Computed values

r²SCAN+rVV10 run on (010) ordered HgTe₀.₂₅S₀.₇₅ surface (space group Pmn2₁, orthorhombic), Hg termination above Te finished: vertical relaxation of surface mercury (negative towards the centre of the slab) = -0.75 Å
r²SCAN+rVV10 run on (101̄1) ordered Sn₀.₅Ge₀.₅Te surface (space group R3̄m, rhombohedral), half a plane of Sn termination above Te finished: vertical relaxation of surface tin (negative towards the centre of the slab) = -0.24 Å
r²SCAN+rVV10 run on (010) Na₃YBr₆ surface (space group P2₁/c, monoclinic), half a plane of Br termination above half a plane of Br, Na, Br, NaY, Br, Na, 2 Br, 2 Br and Na finished: vertical relaxation of surface bromine (negative towards the centre of the slab) = -0.16 Å
r²SCAN+rVV10 run on (001) Pd₅AlI₂ surface (space group I4/mmm, tetragonal), I termination above 2 Pd finished: vertical relaxation of surface iodine (negative towards the centre of the slab) = 0.02 Å
r²SCAN run on Hf3ZrO8 (space group P-1), (11-2) surface, ending in 2 O over 2 O and 2 O finished: vertical relaxation of surface oxygen (negative towards the centre of the slab) = 0.00 Å
r²SCAN run on (001) Gd₂Cu(SO₄)₂(TeO₃)₂ surface (space group P1̄, triclinic), Gd termination above O finished: vertical relaxation of surface gadolinium (negative towards the centre of the slab) = -0.47 Å
r²SCAN+rVV10 run on (100) β-K2SO4-type Cs₂ZnCl₄ surface, Cl termination above Cs finished: vertical relaxation of surface chlorine (negative towards the centre of the slab) = -0.09 Å
r²SCAN+rVV10 run on (110) rocksalt LaS surface (space group Fm3̄m, cubic), half a plane of LaS termination above LaS finished: vertical relaxation of surface lanthanum (negative towards the centre of the slab) = -0.28 Å, vertical relaxation of surface sulfur (negative towards the centre of the slab) = 0.04 Å